Calculated properties

* K₂Na₄Be₂O₅ (#136), temperature: 300 K: r²SCAN cubic force at classical thermal amplitudes (% of harmonic) 19, four-phonon scattering as a percentage of all scattering of heat-carrying phonons 9, off-diagonal contribution to lattice thermal conductivity in percent 16